Computed values

crystal & space group & method & theoretical density [g/cm^3] \\
\hline
tetragonal MnFeSi4 & P4/mmm & DFT-r2SCAN & 4.93 \\